First-principles data

compound & space group & functional & result \\
\hline
K4OsO6 & R-3c, No. 167 & DFT-r2SCAN & cell volume V (hexagonal axes, 66 atoms) 1119 Å³ \\
AgAlS2 & R3m & SOGGA & volume of the unit cell (hexagonal axes, Z = 3) 212.9 Å³; volume per atom 17.74 Å³ \\
CsAuBr2Cl & Cm, No. 8 & DFT-PBEsol & cell volume (20 atoms) 636.8 Å³ \\
Cu6Si2N & Fm-3m, No. 225 & DFT-PBEsol & cell volume 418.8 Å³; number of formula units Z 4 \\
Sc2InAuSe4 & P2/m, No. 10 & SG4 & unit cell volume (8 atoms) 179.2 Å³; volume per atom 22.40 Å³ \\
Ti3W3Al2 & R32 & PET-OMat-S (machine-learned potential) & unit-cell volume (hexagonal axes) 382.7 Å³; number of formula units Z 3 \\
Fe4Ni3 & I4/mmm, No. 139 & DFT-r2SCAN & cell volume V 159.9 Å³; number of atoms in the cell 14 \\
ScZrTe3 & C2/m & r2SCAN+rVV10 & unit-cell volume 574.2 Å³; number of formula units Z 4; volume per atom 28.71 Å³ \\
ScMnPt2 & I4/mmm & DFT-r2SCAN & volume of the unit cell (8 atoms) 129.0 Å³ \\
NaSbW2O8 & I-4, No. 82 & PET-OMAD-S (machine-learned potential) & unit-cell volume (24 atoms) 304.8 Å³ \\
ScPt6Zn & P4/mmm, No. 123 & DFT-PBEsol & unit cell volume 119.8 Å³; number of atoms in the cell 8; volume per atom 14.97 Å³ \\
manganese(II) telluride & F-43m, No. 216 & DFT-r2SCAN & volume of the conventional unit cell (Z = 4) 251.3 Å³ \\
vacancy-ordered double perovskite cesium hexachlorotellurate & - & DFT (LDA) & volume of the unit cell (36 atoms) 1018 Å³ \\
LiYZrO4 & Pmc21 & DFT-r2SCAN & unit cell volume 182.8 Å³; number of atoms in the cell 14 \\
AgNiPO4 & Pnma, No. 62 & PBE+U & volume of the conventional unit cell 318.1 Å³; number of formula units Z 4 \\
hexagonal zinc(II) sulfide & - & DFT-PBE & cell volume V (4 atoms) 80.93 Å³ \\
Ga4AlPAs4 & R3m, No. 160 & DFT-PBE & conventional cell volume (hexagonal axes) 703.3 Å³; number of formula units Z 3 \\
ScGe2BiSe5 & R3m, No. 160 & rev-vdW-DF2 & unit-cell volume (hexagonal axes, 27 atoms) 684.7 Å³; volume per atom 25.36 Å³ \\
NbW3S4Se4 & Cm, No. 8 & rev-vdW-DF2 & cell volume 469.4 Å³; number of formula units Z 2 \\
Bi8Se5STe6 & Pm, No. 6 & rev-vdW-DF2 & unit cell volume (20 atoms) 630.3 Å³ \\
Ti2WC2 & Cm, No. 8 & DFT-PBEsol & conventional cell volume 113.8 Å³; number of atoms in the cell 10 \\
Sr2TiSnO6 & P4/mmm, No. 123 & DFT-r2SCAN & unit cell volume (Z = 1) 127.4 Å³ \\
(NH4)2Cd(NH3)2(C2O4)Cl2 & P2/c, No. 13 & r2SCAN+rVV10 & unit cell volume 507.1 Å³; number of formula units Z 2 \\
Ba2OsH6 & Fm-3m, No. 225 & DFT-PBEsol & cell volume V (36 atoms) 503.7 Å³ \\